DFT results

Calculations on barium dicarbide (BaC2) (#15) with r2SCAN yield a cell volume of 280.4 Å³ and a number of formula units Z of 4.

With r²SCAN+D3(BJ), we obtain for the radium titanium oxide RaTiO3 (#221) a cell volume of 65.83 Å³ and a number of formula units Z of 1.